Calculated properties

We ran r²SCAN+rVV10 on AgNbO₇Se₂ in Cmcm, no. 63 and found that its second-order elastic constant C11 is 62.8 GPa, its second-order elastic constant C12 is 35.5 GPa, its second-order elastic constant C13 is 23.0 GPa, its second-order elastic constant C22 is 63.1 GPa, its second-order elastic constant C23 is 23.4 GPa and its second-order elastic constant C33 is 221 GPa.
When C₁₁H₁₆N₂O₆Zn in P1, no. 1 is calculated with r²SCAN+rVV10, the second-order elastic constant C44 is 6.3 GPa, the second-order elastic constant C55 is 16.1 GPa, the second-order elastic constant C66 is 13.4 GPa, the second-order elastic constant C14 is 2.1 GPa, the second-order elastic constant C15 is 2.0 GPa and the second-order elastic constant C16 is 2.0 GPa.